DFT results

At the r2SCAN with HSE06 band edges level, a Ba_K center in Cu4KAsS4 [P21] (in the growth environment that most promotes this defect) (remark: further charges may be stable) shows an E_form (EF at midgap) of 0.70 eV.

At the r2SCAN+rVV10 with HSE06 band edges level, a N_S center in ordered CdSe0.25S0.75 [R3m] (3a site (0, 0, 0.06), most favorable growth conditions for the defect) (remark: further charges may be stable) shows an E_form (EF at midgap) of 2.88 eV.